First-principles data

DFT-r2SCAN run on MgLi2I4 (space group Cmmm) finished: unit-cell volume (14 atoms) = 430.8 Å³, volume per atom = 30.77 Å³
r²SCAN+D3(BJ) run on PdPt2Se6 (space group P-31m) finished: volume of the conventional unit cell (9 atoms) = 183.0 Å³
DFT-r2SCAN run on Zn2Ag4MgSr (space group R-3m) finished: conventional cell volume (hexagonal axes) = 488.4 Å³, number of formula units Z = 3, volume per atom = 20.35 Å³
r²SCAN+U run on tungsten(VI) oxide (space group Ima2) finished: volume of the unit cell = 216.8 Å³, number of atoms in the cell = 16, volume per atom = 13.55 Å³
DFT-r2SCAN run on YCuSe2 (space group P3m1) finished: unit cell volume = 92.32 Å³, number of atoms in the cell = 4
DFT-r2SCAN run on Co3Ta (space group R-3m) finished: cell volume (hexagonal axes, 36 atoms) = 420.1 Å³
DFT-r2SCAN run on Rh2V3Nb3 (space group R32) finished: cell volume V (hexagonal axes, Z = 3) = 366.2 Å³
DFT-r2SCAN run on ZrTi3V8N4 (space group I4mm) finished: unit cell volume = 386.1 Å³, number of atoms in the cell = 32
PET-OMat-S (machine-learned potential) run on Nb2TaK3O9 (space group P4mm) finished: cell volume V = 202.1 Å³, number of atoms in the cell = 15
DFT-r2SCAN run on Ni3Ge (space group I4/mmm) finished: cell volume V (Z = 2) = 88.32 Å³, volume per atom = 11.04 Å³
DFT-r2SCAN run on TaZr2N3 (space group Immm) finished: volume of the unit cell = 138.2 Å³, number of formula units Z = 2
DFT-PBEsol run on WAu (space group Pm-3m) finished: conventional cell volume (2 atoms) = 32.71 Å³
DFT-r2SCAN run on V4C3Si (space group P63/mmc) finished: volume of the conventional unit cell = 161.2 Å³, number of atoms in the cell = 16, volume per atom = 10.07 Å³
SCAN run on Zn2PbPSb (space group P4mm) finished: unit cell volume (Z = 1) = 123.0 Å³
SevenNet-0 (machine-learned potential) run on CrMo2Zr (space group P2/m) (remark: doubtful: it relaxed to a cell whose proportions differ from the given one's by over 8%) finished: unit cell volume (4 atoms) = 66.67 Å³
DFT-r2SCAN run on PbCs2P2 (space group Ibam) finished: cell volume (20 atoms) = 788.2 Å³